Computed values

r2SCAN+U predicts that Rb2MnF5 [P4/mmm] has a largest phonon frequency in the Brillouin zone of 614 1/cm, a highest longitudinal-optic mode frequency at the Brillouin zone centre of 609 1/cm, a phonon band center of 220 1/cm, a θD (from mean phonon frequency) of 422 K, a maximum phonon gap of 37 1/cm and an E_ZPE of 41.0 meV per atom. r2SCAN gives hexagonal AuCuY2O4 [No. 187] a largest phonon frequency in the Brillouin zone of 729 1/cm, a highest longitudinal-optic mode frequency at the Brillouin zone centre of 729 1/cm, a phonon band center of 292 1/cm, a θD (from mean phonon frequency) of 560 K, a maximum phonon gap of 89 1/cm and an E_ZPE of 54.3 meV per atom. r2SCAN+rVV10 gives trigonal SbTe [No. 164] (remark: may be too low, without LO-TO splitting) a largest phonon frequency in the Brillouin zone of 179 1/cm. r2SCAN gives trigonal niobium hemicarbide [No. 164] a largest phonon frequency in the Brillouin zone of 641 1/cm, a phonon band center of 334 1/cm, a θD (from mean phonon frequency) of 641 K, a maximum phonon gap of 263 1/cm, an E_ZPE of 62.2 meV per atom and a specific heat at constant volume at 298 K of 0.298 J/(g K). In experiments on NbC0.5 (alloy, rhombic), the Debye temperature is 662 K (calorimetric). r2SCAN predicts that hexagonal AlMnGd3S7 [No. 173] has a largest phonon frequency in the Brillouin zone of 490 1/cm, a highest longitudinal-optic mode frequency at the Brillouin zone centre of 490 1/cm, a phonon band center of 204 1/cm, a θD (from mean phonon frequency) of 392 K, a maximum phonon gap of 68 1/cm and an E_ZPE of 38.0 meV per atom. r2SCAN predicts that monoclinic Ca2P2Se6 [No. 14] has a largest phonon frequency in the Brillouin zone of 485 1/cm, a phonon band center of 185 1/cm, a θD (from mean phonon frequency) of 354 K, a maximum phonon gap of 137 1/cm, an E_ZPE of 34.3 meV per atom and a specific heat at constant volume at 298 K of 0.370 J/(g K). r2SCAN gives LiGdSe2 [R-3m] a largest phonon frequency in the Brillouin zone of 308 1/cm, a phonon band center of 135 1/cm, a θD (from mean phonon frequency) of 259 K, a maximum phonon gap of 0 1/cm, an E_ZPE of 25.1 meV per atom and a specific heat at constant volume at 298 K of 0.298 J/(g K). r2SCAN predicts that Cu3AsS4 [P-43m] has a largest phonon frequency in the Brillouin zone of 331 1/cm, a phonon band center of 193 1/cm, a θD (from mean phonon frequency) of 371 K, a maximum phonon gap of 63 1/cm, an E_ZPE of 35.9 meV per atom and a specific heat at constant volume at 298 K of 0.465 J/(g K).